First-principles data

With r2SCAN meta-GGA, we obtain for BaO8P2Th (space group No. 5) a nearest-neighbour bond length d(P–O) of 1.51 angstrom, a nearest-neighbour bond length d(Th–O) of 2.34 angstrom and a nearest-neighbour bond length d(Ba–O) of 2.73 angstrom.